IrSF [C2/m, #12] by r²SCAN+rVV10 → formation energy -1.04 eV/atom
C5H8O7P2S2 [C2/c, #15] by r²SCAN+rVV10 → formation energy -0.89 eV/atom
BaLaAuSeS2 [Cmcm, #63], Au vacancy defect, in the growth that favours it most by r²SCAN+rVV10 with HSE06 band edges (remark: further charges may be stable) → formation energy with Fermi level at valence band top (charge +1) 1.36 eV, formation energy with Fermi level at valence band top (charge 0) 1.13 eV, formation energy with Fermi level at valence band top (charge -1) 1.22 eV
TlAgYCl5 [C2/c, #15] by r²SCAN+rVV10 → field gradient Vzz (Tl) 9.59 ×10²¹ V/m², field gradient's asymmetry (Tl) 0.77, field gradient Vzz (Ag) -5.65 ×10²¹ V/m², field gradient's asymmetry (Ag) 0.44, field gradient Vzz (Y) -3.92 ×10²¹ V/m², field gradient's asymmetry (Y) 0.89